Na2HgO2 in I4/mmm, no. 139, Dy-for-Hg substitution (DyHg), in the growth that favours it most by r2SCAN with HSE06 band edges (remark: further charges may be stable) -> ΔHf (EF = E_VBM + Eg/2) 2.86 eV
K2TiF8 in C2/m, no. 12 by HSE -> calculated Eg (direct) 5.83 eV, bandgap calculated with spin–orbit coupling (SOC) 5.82 eV